r2SCAN shifted to the HSE06 gap gives AuGeP [#5] a refractive index at 589 nm (at 44° from a) of 4.55, a refractive index at 589 nm (along b) of 5.14 and a refractive index at 589 nm (at 15° from c) of 5.63.
r2SCAN+rVV10 predicts that CuSiO3 (copper metasilicate) [#51] has a formation energy of -2.1 eV/atom.
r2SCAN predicts that Rh3SnB [#127] has a mean Bader charge (Rh) of -0.31 e, a mean Bader charge (Sn) of 0.87 e and a mean Bader charge (B) of 0.06 e.
PBEsol gives BaSr3Zn2 [#99] (under uniaxial strain of +1% in the [001] direction) a volume of 37 Å³/atom.
r2SCAN+rVV10 gives Ca6PN [C2/m] a mean Bader basin volume (Ca) of 26.8 Å³, a mean Bader basin volume (P) of 44.9 Å³ and a mean Bader basin volume (N) of 23.2 Å³.
r2SCAN predicts that MgZn4S3Te2 [#44] (under uniaxial strain of -1% in the [100] direction) has a longest distance from Te to its first shell of neighbours of 2.727 Å and a mean transverse strain of 0.286 %.
r2SCAN+rVV10 gives SrIn2USe4 [#10] a distance to the next valence band of its spin of 0.00 eV.
r2SCAN gives In2AlGaSe6 [#1] (P = 4 GPa) a lowest optical phonon at the zone centre (negative if imaginary) of 47.02 cm⁻¹, a mean electronic relative permittivity of 7.034 and a long-wavelength refractive index (mean over directions) of 2.652.